Calculated properties

Formula & Symmetry & Functional & Remark & Result \\
\hline
Ac$_4$N$_2$S$_3$ & C2/m & PBEsol & without LO-TO splitting & highest optical phonon frequency at Γ 526 cm⁻¹ \\
La$_2$CdO$_4$ & C2/m & r²SCAN & - & distance to the convex hull 41 meV/atom; cohesive energy E$_c$ 5.85 eV/atom; ρ$_{calc}$ 6.13 g/cm3 \\